Simulation summary

According to HSE06, a Mn-on-Sb substitution in Ba$_2$LaSbO$_6$ (space group R-3, No. 148) (remark: further charges may be stable) has a triple acceptor level (-3/-2) above E$_v$ of 4.15 eV and a triple acceptor level (-3/-2) below E$_c$ of 1.71 eV.
According to r2SCAN with HSE06 band edges, a substitutional In atom in type-II clathrate germanium (Wyckoff position 96g (0.07, 0.07, 0.37)) has an acceptor level (-1/0) above E$_v$ of 0.61 eV and an acceptor level (-1/0) below E$_c$ of 0.81 eV. Measurements on Ge (phase not stated) find a defect level above the valence band of 0.0112 eV (for In, 50 to 100 K, acceptor, electrical measurement).
According to r2SCAN with HSE06 band edges, a Li-on-Sr substitution in Sr$_2$In$_2$O$_5$ (space group C2/m, No. 12) (remark: further charges may be stable) has an acceptor level (-1/0) above E$_v$ of 1.04 eV and an acceptor level (-1/0) below E$_c$ of 2.00 eV.
At the DD-RSH-CAM level, a H interstitial defect in ordered Hg$_{0.75}$Cd$_{0.25}$S (space group Pmn2$_1$, No. 31) shows a donor level (0/+1) above E$_v$ of 1.12 eV and a donor level (0/+1) below E$_c$ of 0.00 eV.